C$_{26}$H$_{18}$Br$_2$Cl$_2$CuN$_4$O$_6$S$_2$ in P$\bar{1}$ by r2SCAN+rVV10 -> E$_{hull}$ 362 meV/atom, cohesive energy (E$_{coh}$) 4.96 eV per atom, density ρ 2.05 g/cm3
Hf$_2$InN in P6$_3$/mmc, (11$\bar{2}$0)-plane biaxial strain: +2% by PBEsol -> minimum optical phonon frequency ω$_{min}$ at the Γ point (imaginary modes negative) 46.79 1/cm
MgSiAs$_2$ (101) [I$\bar{4}$2d] covered by SrF$_2$ (110) [Fm$\bar{3}$m] by r2SCAN+rVV10 -> work of interfacial separation 0.817 J/m2, d$_{min}$ (film–substrate) 1.88 Å, interface dipole potential step ΔV -1.59 eV
Ti$_3$Nb$_2$Ge$_3$ in P6$_3$/mcm by PBEsol+DMFT at 600 K with a fixed double counting, paramagnetic -> band gap of the paramagnetic state from DMFT 0.0 eV, correlation-induced mass enhancement calculated with DMFT 1.21, Sommerfeld parameter γ per f.u. in dynamical mean-field theory (DMFT) 19.4 mJ/(mol K²), maximum instantaneous local moment along a single axis (DMFT) 1.72 μ_B, largest screened local moment along one axis from paramagnetic DMFT 0.19 μ_B
MgTi$_5$Al$_2$ in Cmmm by LDA -> ΔH$_f$ -0.2 eV per atom
K$_5$BaTaP$_4$ (1 3 0) surface in Cc by r2SCAN (remark: may be polar) -> surface energy 0.4 J/m2
Cu2MgO3 in Pmmn by r2SCAN -> E$_{hull}$ 35 meV/atom, cohesive energy (E$_{coh}$) 4.47 eV per atom, density ρ 5.54 g/cm3
LaMgAg$_2$Al in I$\bar{4}$m2 by r2SCAN -> ε″ (interband, 3 eV) 7.6, ε″ (interband, 5 eV) 5.7
Sr$_5$Ta$_5$O$_{17}$ in Pnnm by r2SCAN -> D(E$_F$) 0.088 per eV per atom
CaSnB in P-6m2 by r2SCAN -> Ca 3d partial density of states at the Fermi level per eV per Ca atom 0.45, B 2p partial density of states at the Fermi level per eV per B atom 0.22, Sn 5s partial density of states at the Fermi level per eV per Sn atom 0.016, Sn 5p partial density of states at the Fermi level per eV per Sn atom 0.14
Ni$_5$Zn in C2/m by r2SCAN -> electric field gradient V$_{zz}$ at Zn 2.26 ×10²¹ V/m², EFG asymmetry parameter η at the Zn site 0.39, magnitude of e²qQ/h at the Zn site 6.67 MHz, frequency of the uppermost Zn NQR line 1.95 MHz
LaZn$_4$Ag$_2$ in I4/mmm by mBEEF (remark: doubtful: it includes the strain energy of another functional's geometry) -> ΔH$_f$ -0.3 eV per atom
MgPaPuO$_6$ in P$\bar{3}$1c by r2SCAN+U -> magnetic moment on the plutonium atom 2.77 μ_B, magnetic moment on the oxygen atom -0.03 μ_B
LaW8O24 in I4/mmm by r2SCAN+U -> electric field gradient V$_{zz}$ at La 0.78 ×10²¹ V/m², EFG asymmetry parameter η at the La site 0.00, magnitude of e²qQ/h at the La site 3.88 MHz, frequency of the uppermost La NQR line 0.832 MHz, electric field gradient V$_{zz}$ at W -3.62 ×10²¹ V/m², EFG asymmetry parameter η at the W site 0.20
Mg$_2$C$_3$ in Pnnm, H interstitial (H$_{\mathrm{i}}$) by r2SCAN with HSE06 band edges -> number of unpaired electrons (q = +1) 0.00, number of unpaired electrons (q = 0) 1, number of unpaired electrons (q = -1) 0.00
ScRhTe in F$\bar{4}$3m by SCAN (remark: doubtful: it includes the strain energy of another functional's geometry) -> ΔH$_f$ -1.3 eV per atom